compound  symmetry  theory  theoretical energy gap for one spin direction [eV]
Sr3Ca5Co4Fe4O24  P1  HSE  1.93